| Compound | Symmetry | Theory | Result |
|---|---|---|---|
| bcc vanadium | - | PBE | volume of the conventional unit cell 27.09 Å³; number of atoms in the cell 2 |
| Ir4MnTi5 | P4/mmm | r2SCAN | volume of the conventional unit cell (Z = 1) 144.7 Å³ |